monoclinic Sr3ZnAl3 in C2/m, no. 12 by r2SCAN meta-GGA → incompressibility 34 GPa
rhombohedral Na4CeY3S8 in R-3m, no. 166 by r2SCAN meta-GGA → spacing between the uppermost valence band and the next one of like spin 2.07 eV, absolute VBM↑–VBM↓ separation 2.05 eV
tetragonal Ba3Lu2O7 in I4/mmm, no. 139 by r2SCAN meta-GGA → shear modulus 56.0 GPa, E 142 GPa, Poisson's ratio (μ) 0.27, D_calc 7.24 g cm⁻³, K 102 GPa, elastic anisotropy (universal index) 0.23
cubic LiTl2CrF6 in Fm-3m, no. 225 by r2SCAN+U → Cr–F nearest-neighbor distance 1.93 Å, Li–F nearest-neighbor distance 2.17 Å, Tl–F nearest-neighbor distance 2.91 Å
SrMnP2O7 in P21/c by r2SCAN+U → heat capacity per unit mass at constant volume and 298 K 0.581 J/(g K)
(100)-oriented manganese metasilicate clinopyroxene surface, terminated by half a plane of Mn, with 2 O, O and Si beneath, from the bulk band edges by HSE06 hybrid DFT → surface ionization potential (IP) 4.71 eV
orthorhombic Mn2PdPt3 in Pmc2_1, no. 26 by r2SCAN meta-GGA → magnetization 0.002 T, spin polarization at the Fermi level -8 %
cubic MgTiNiRh in F-43m, no. 216 by r2SCAN meta-GGA → D_calc 6.93 g cm⁻³
triclinic Li6Np2O7 in P-1, no. 2 by r2SCAN+U → hull distance 34 meV atom⁻¹, D_calc 5.63 g cm⁻³
Ba3Se4I2 in C2/c by r2SCAN+rVV10 → atomic volume 35.9 Å^3/atom
tetragonal VNiAl2 in P4/mmm, no. 123 by r2SCAN meta-GGA → interband imaginary permittivity ε″ at 0.5 eV 24, interband imaginary permittivity ε″ at 0.75 eV 21, interband imaginary permittivity ε″ at 1 eV 28, interband imaginary permittivity ε″ at 1.25 eV 33, interband imaginary permittivity ε″ at 1.5 eV 37, interband imaginary permittivity ε″ at 2 eV 27
orthorhombic Ca3YSb2 in Immm, no. 71 by r2SCAN+rVV10 → electronic DOS at the Fermi energy 0.45 per eV per atom
CsMgPO4 in Pnma by r2SCAN meta-GGA → effective electron mass in the a direction 0.45 mₑ, electron effective mass along c 0.47 mₑ, electron effective mass me* along the b direction 0.48 mₑ
tetragonal NaAg2AsS4 in I-42m, no. 121 by r2SCAN meta-GGA → B/G 4.21, longitudinal wave velocity 3.79 km s⁻¹, transverse sound velocity 1.61 km s⁻¹, average sound velocity 1.82 km s⁻¹, θ_Debye 189 K, lower limit of lattice thermal conductivity 0.47 W/m·K
trigonal EuMn2As2 in P-3m1, no. 164 by r2SCAN meta-GGA → net spin moment 1.40 Bohr magnetons per atom
orthorhombic MgZn3Sb8O16 in C222, no. 21 by HSE06 hybrid DFT → calculated minimum direct band gap 3.48 eV
monoclinic BaAgScS3 in P2_1/m, no. 11, at T = 300 K by r2SCAN meta-GGA → lattice component of thermal conductivity (κl) 1.3 W/m·K, lattice thermal conductivity κ_pure of isotopically pure material 1.3 W/m·K, lattice thermal conductivity at a grain size of 100 nm 0.96 W/m·K, lattice thermal diffusivity αL 0.80 mm²/s, constant-volume heat capacity 1.66 MJ/(m³ K), anharmonic linewidth/frequency (heat-capacity-weighted, %) 5.4
CaHfCu10 in Pmmm by r2SCAN meta-GGA → width of the hyperbolic region 0.00 eV, average interband ε₂ between 800 and 2500 nm 45
CoNi2 in Cmcm by r2SCAN meta-GGA → incompressibility 224 GPa
La2Ni4BiSb3 in P-4m2 by HSE06 hybrid DFT → calculated energy band gap 0.00 eV
tetragonal PdCu2Zn5 in I4/mmm, no. 139 by r2SCAN meta-GGA → ΔHf -0.23 eV per atom
cubic BaRhP in P2_13, no. 198 by r2SCAN meta-GGA → shear modulus 30.7 GPa, E 82.6 GPa, Poisson's ratio (μ) 0.34, D_calc 6.56 g cm⁻³, K 88.2 GPa, elastic anisotropy (universal index) 0.31
cubic LiLuPtSn in F-43m, no. 216 by MACE-MPA-0 (machine-learned potential) → atomic volume 18.2 Å^3/atom
CaAl2O4 in Fd-3m by HSE06 hybrid DFT → calculated energy band gap 5.95 eV
hexagonal LiBeSb in P6_3mc, no. 186 by PET-OMat-S (machine-learned potential) → ΔHf -0.26 eV per atom
(10-1)-oriented monoclinic La2MnVO6 surface in P2_1/c, no. 14, O-terminated, with O and O beneath by r2SCAN+U → sphere-integrated magnetic moment of the topmost manganese atoms 4.03 μB, sphere-integrated magnetic moment of the topmost vanadium atoms 0.81 μB
rhombohedral Rb4Y3PuO8 in R-3m, no. 166 by r2SCAN meta-GGA → electron effective mass in the ab plane 0.58 mₑ, electron effective mass along c 0.69 mₑ
TiPd8Cu2 in C2/m by r2SCAN meta-GGA → interband imaginary permittivity ε″ at 0.5 eV 75, interband imaginary permittivity ε″ at 0.75 eV 70, interband imaginary permittivity ε″ at 1 eV 63, interband imaginary permittivity ε″ at 1.25 eV 60, interband imaginary permittivity ε″ at 1.5 eV 49, interband imaginary permittivity ε″ at 2 eV 27
vasilite (Pd16S7) by r2SCAN meta-GGA → intraband plasma frequency Ωp 1.9 eV, rms Fermi velocity 0.18 ×10⁶ m/s, logarithmic moment ωln of the Eliashberg function 12 meV, Allen–Dynes root-mean-square phonon frequency ω2 18 meV, product λ⟨ω²⟩ of electron-phonon coupling strength and mean-square phonon energy 180 meV², energy below which phonons contribute 50% of the EPC constant λ 10 meV
orthorhombic Ca2Cu2Ga in Immm, no. 71 by rev-vdW-DF2 → ΔHf -0.33 eV per atom
BaCoPaO5 in C2/c by r2SCAN+U → mean net atomic charge of Ba from Bader analysis 1.63 e, mean net atomic charge of Co from Bader analysis 1.65 e, mean net atomic charge of Pa from Bader analysis 2.97 e, mean net atomic charge of O from Bader analysis -1.25 e
Ni2Pd5Al in Pbam by r2SCAN meta-GGA → net spin moment 0.00 Bohr magnetons per atom